Computed values

## Ca₂Sc₂Si₂O (I4/mmm), at T = 600 K
r²SCAN results
50% quantile of the κL-weighted phonon frequency distribution for a 100 nm grain size: 96 cm^-1
90% quantile of the κL-weighted phonon frequency distribution for a 100 nm grain size: 249 cm^-1